DFT results

[r2SCAN+rVV10] Ibam SiS2(010) on F-43m InP(110): work of interfacial separation = 0.170 J/m^2, shortest interatomic distance across the interface = 3.27 Å, interface dipole potential step ΔV = -0.263 eV
[r2SCAN with HSE06 band edges] Ag2BeGeS4 (#82), Sb atom occupying a Ge lattice site (SbGe), in the growth that favours it most: defect formation energy of the +1 charge state for EF at the valence band edge = -0.17 eV, defect formation energy of the 0 charge state for EF at the valence band edge = 1.20 eV, defect formation energy of the -1 charge state for EF at the valence band edge = 2.84 eV
[r2SCAN+rVV10] Cmc21 Ca3Ti2O7(110) on Pmc21 AlGaN2(100) [wurtzite (11-20)]: work of interfacial separation = 2.57 J/m^2, shortest interatomic distance across the interface = 1.75 Å, interface dipole potential step ΔV = -0.99 eV
[r2SCAN+rVV10] hexagonal Rb3Bi (remark: without LO-TO splitting): highest Γ-point phonon frequency = 87 cm^-1
[r²SCAN] Cu3Si (#12): abs. cross section per particle volume (small sphere in water, 400–700 nm) = 15 μm²/μm³, abs. cross section per particle volume (small sphere in water, 700–1350 nm) = 4.3 μm²/μm³
[r²SCAN] SrCa2Sn (#63): EFG asymmetry parameter η at the Sr site = 0.36, EFG asymmetry parameter η at the Ca site = 0.45
[r2SCAN+rVV10] Sn5O6 (#14), at 300 K: cubic force at classical thermal amplitudes (% of harmonic) = 16, percentage of the inverse lifetime of heat-carrying phonons due to four-phonon collisions = 9, wave-like tunneling share of κL in percent = 5
[r²SCAN] Li2PO2N (#36): C44 = 86.0 GPa, C55 = 54.5 GPa, C66 = 39.6 GPa